According to DFT-PBEsol, Sc2Si2O7 (P2_1/c, #14) has a conventional cell volume of 250.4 Å³ and a number of atoms in the cell of 22.
According to HSE06+D3, C3H5AuClN (P2_1/m, #11) has a conventional cell volume of 284.3 Å³ and a number of atoms in the cell of 22.
According to DFT-PBEsol, Na2TlInI4 (P2/m) has a volume of the conventional unit cell (Z = 1) of 293.7 Å³.
According to DFT-PBEsol, CO2 (Pccn, #56) has a unit-cell volume (24 atoms) of 192.5 Å³.
At the DFT-r2SCAN level, manganese cobalt niobium silicide (MnCoNbSi2) (I-4m2, #119) (remark: not the ground state; doubtful) shows a cell volume V of 135.4 Å³ and a number of atoms in the cell of 10.
At the DFT-r2SCAN level, Mg2Zn2CdS2Te3 (Cm, #8) shows a unit-cell volume (20 atoms) of 552.4 Å³.
At the DFT (LDA) level, NaYbP2S6 (P-1, #2) shows a unit cell volume (Z = 2) of 411.2 Å³.
At the DFT-r2SCAN level, yttrium aluminum oxide (YAlO) (P4/nmm, #129) shows a unit cell volume of 117.1 Å³ and a number of atoms in the cell of 6.
At the DFT-PBEsol level, BaGa2SeSTe2 (Ama2, #40) shows a unit cell volume of 862.2 Å³, a number of atoms in the cell of 28 and a volume per atom of 30.79 Å³.
According to vdW-DF2, MgZnSn2Se3Te (Cm) has a unit cell volume of 513.8 Å³ and a number of atoms in the cell of 16.
At the DFT-PBEsol level, Cu3AgBr4 (P-43m) shows a unit-cell volume (Z = 1) of 187.5 Å³.
At the DFT-r2SCAN level, Sc4P2SbAsO16 (Immm, #71) shows a unit cell volume of 497.7 Å³, a number of atoms in the cell of 48 and a volume per atom of 10.37 Å³.
According to DFT-r2SCAN, lanthanum iron thorium nitride (LaFeTh2N5) (I4/mcm, #140) has a unit cell volume (36 atoms) of 524.2 Å³.
According to DFT (LDA), Ca3Mg3In2Ga (P-62m) has a unit cell volume (Z = 1) of 221.5 Å³.
According to DFT-r2SCAN, lithium scandium uranium sulfide (LiScUS4) (Imma, #74) has a unit cell volume (Z = 4) of 656.3 Å³.
According to DFT-r2SCAN, CsCl-type RuAl has a cell volume V of 26.69 Å³, a number of atoms in the cell of 2 and a volume per atom of 13.35 Å³.